DFT results

We ran MACE-MPA-0 (machine-learned potential) on Cd$_6$STe$_5$ (#156) and found that its volume of the conventional unit cell is 420.7 Å³ and its number of atoms in the cell is 12.